Simulation summary

* MgNi<sub>2</sub>O<sub>3</sub> (Immm, orthorhombic): r2SCAN+U b-axis hole mass m<sub>h</sub>,b 0.96 mₑ, m<sub>h</sub>* (∥ a) 2.7 mₑ, c-axis hole effective mass 3.9 mₑ
* Li<sub>2</sub>S<sub>2</sub> (P4<sub>2</sub>/mnm, tetragonal): r2SCAN effective mass of holes in the a–b plane 0.67 mₑ
* I<sub>6</sub>MgSc<sub>2</sub> (C2/m, monoclinic): r2SCAN+rVV10 m<sub>h</sub>* (∥ a) 1.7 mₑ, b-axis hole mass m<sub>h</sub>,b 1.8 mₑ
* AlBMgO<sub>4</sub> (Pnma, orthorhombic): r2SCAN c-axis hole effective mass 1.8 mₑ, b-axis hole mass m<sub>h</sub>,b 3.1 mₑ, m<sub>h</sub>* (∥ a) 20 mₑ